Calculated properties

Calculations on monoclinic Ta₃VW (space group C2/m) with DFT-r2SCAN yield a partial DOS of Ta 5d states at EF per eV and Ta atom of 0.62, a partial DOS of V 3d states at EF per eV and V atom of 1.00 and a partial DOS of W 5d states at EF per eV and W atom of 0.49.
Calculations on BiCuTe2 (space group Pnma) with r2SCAN+rVV10 yield a G of 19 GPa and an E of 49 GPa.
Calculations on AmP3O9 (space group C2221) with r2SCAN shifted to the HSE06 gap yield a RI at 589 nm (along a) of 1.62, a n (E ∥ b, λ = 589 nm) of 1.62 and a refractive index along the c axis at 589 nm of 1.59.
With DFT-r2SCAN, we obtain for orthorhombic BaPt₂Sn (space group Pmmn) a (ρλ)_max (worst transport axis) of 104 ×10⁻¹⁶ Ω m².
With r2SCAN with HSE06 band edges, we obtain for O vacancy in Ba2BiSbO6 (space group R-3) (in the growth that favours it most) a formation energy (EF = Eg/2) of 1.30 eV.
With DFT-HSE06, we obtain for GeIBr (space group P3m1) a calculated Eg of 2.81 eV.
With PET-OMAD-S (machine-learned potential), we obtain for InGaO₃ II (remark: without LO-TO splitting) a highest-frequency Γ mode without LO–TO splitting of 643 cm^-1.
With r2SCAN+U, with HSE06's ε∞, we obtain for Magnéli phase Ti₇O₁₃ a highest optical phonon frequency for q → 0 including the nonanalytic term of 846 cm^-1 and a maximum principal refractive index n_max of 2.85.
Calculations on orthorhombic Cu₂AuAl (space group Pmmn) with DFT-r2SCAN yield a G of 48.8 GPa, an E of 132 GPa, a lateral contraction ratio ν of 0.36, a mass per unit volume of 10.7 g/cm^3, an incompressibility K of 153 GPa and a universal elastic anisotropy index of 0.40.
With r2SCAN with HSE06 band edges, we obtain for F_O in triclinic Ti₂O(PO₄)₂ (space group P1̄) (Wyckoff position 2i (0.25, 1.0, 0.11)) (remark: further charges may be stable) a donor level (1+/0) above Ev of 3.48 eV and a donor level (1+/0) below Ec of 1.31 eV.
With r2SCAN+rVV10, we obtain for melt-quenched amorphous AlSiON (18.6 at.% Al, 18.6 at.% Si, 58.4 at.% O and 4.4 at.% N) (remark: a learned potential made the glass) a harmonic specific heat at 100 K of 0.240 J g⁻¹ K⁻¹, a harmonic specific heat at 150 K of 0.402 J g⁻¹ K⁻¹, a harmonic specific heat at 200 K of 0.543 J g⁻¹ K⁻¹, a harmonic specific heat at 250 K of 0.660 J g⁻¹ K⁻¹, a harmonic specific heat at 300 K of 0.756 J g⁻¹ K⁻¹ and a harmonic specific heat at 400 K of 0.897 J g⁻¹ K⁻¹.
With r2SCAN with HSE06 band edges, we obtain for V_O in rhombohedral Bi₃ScO₆ (space group R3̄) (Wyckoff position 18f (0.05, 0.2, 0.39), at the chemical potential limit most favorable to the defect) (remark: further charges may be stable) a formation energy (EF = Eg/2) of 0.99 eV.
Calculations on orthorhombic KTl₂NbO₄ (space group Pmn2₁) with r2SCAN+rVV10 yield an electron affinity EEA of the free-standing monolayer of 1.71 eV, a monolayer thickness t (top to bottom atomic plane) of 5.20 Å, an interlayer spacing in the crystal of 7.62 Å and a nearest atom-pair distance across the interlayer gap of 3.70 Å.
With r2SCAN+rVV10, we obtain for melt-quenched amorphous silicon calcium oxide (Ca/(Si+Ca) = 0.27) (remark: a learned potential made the glass) a harmonic specific heat at 500 K of 0.934 J g⁻¹ K⁻¹ and a harmonic specific heat at 600 K of 0.988 J g⁻¹ K⁻¹.
With r2SCAN+rVV10, we obtain for monoclinic C₆H₉BrINO (space group P2₁/c) a C 2p orbital occupancy per atom of 2.8, an occupied C 2p band center relative to the valence band maximum of -4.59 eV, a H 1s orbital occupancy per atom of 0.5, an occupied H 1s band center relative to the valence band maximum of -6.51 eV, an O 2p orbital occupancy per atom of 5.0 and an occupied O 2p band center relative to the valence band maximum of -4.46 eV.
With DFT-r2SCAN, we obtain for rhombohedral Sr₂Zn₁₅In₂ (space group R3̄m) a V/N of 17.4 Å3/atom.